Simulation summary

Al₂NI (P6̄m2, hexagonal) by vdW-DF -> unit cell volume 182.2 Å³, number of atoms in the cell 8, volume per atom 22.77 Å³
LiCa₂YS₄ (Cmmm, orthorhombic) by r2SCAN -> volume of the unit cell 353.6 Å³, number of atoms in the cell 16
MoIr₂Co (Ama2, orthorhombic) by HSE06 -> unit-cell volume (16 atoms) 211.8 Å³
Zr₄CuP (I422, tetragonal) by r2SCAN -> unit-cell volume 225.6 Å³, number of atoms in the cell 12